At the r2SCAN+rVV10 level, the (111) facet of C₁₈H₃₂MnN₂O₈P₂ [P1̄, #2] (top layer a half layer of H, then H, from the bulk band edges) shows a surface electron affinity of 3.09 eV.
According to r2SCAN, the (101̄0) facet of BaCu₂GeS₄ [P3₁21, #152] (top layer a half layer of S, then S and Cu, from the bulk band edges) has a surface electron affinity of 3.40 eV.